Computed values

Calculations on Al5Ni2Ti(100) in I4/mmm, #139 (5.9 Å thick film) with r2SCAN yield a surface energy per unit area of 1.90 J/m^2.